Simulation summary

Crystal, Symmetry, System, Method, U_cRPA (frontier d bands) [eV], on-site exchange interaction J of the frontier d bands in the constrained random-phase approximation [eV], cRPA U/W ratio of the frontier d bands, Energy cost of moving an electron between two ions divided by the hopping broadening of its orbitals
rutile CrO2, P42/mnm, bands: r2scan, constrained RPA (on r2SCAN's bands without spin), 3.4, 0.44, 0.57, 1.01